Calculated properties

At the r²SCAN level, the (20-1) surface of K2PaF7 in C2/c (top layer half a plane of F, then F) shows a specific surface energy of 0.30 J/m².

According to HSE06, Heusler ZrRu2Sn (biaxial ε∥ = +1%, (001) plane) (remark: doubtful) has a calculated Eg of 0.35 eV.

At the r²SCAN level, KH5 in Imm2 shows a c-axis hole mass mh,c of 0.86 m₀, a hole effective mass along the a axis of 1.1 m₀ and a b-axis hole mass mh,b of 3.8 m₀.

According to r²SCAN, NbNiSi2 in P4/nmm (remark: metallic, and in good metals electrons carry most of the heat) has a Pugh's ratio B/G of 1.48, a longitudinal acoustic velocity of 7.46 km s⁻¹, a shear sound velocity of 4.45 km s⁻¹, a vm of 4.92 km s⁻¹, a Debye characteristic temperature of 612 K and a minimal lattice thermal conductivity (k_min) of 1.6 W/m·K.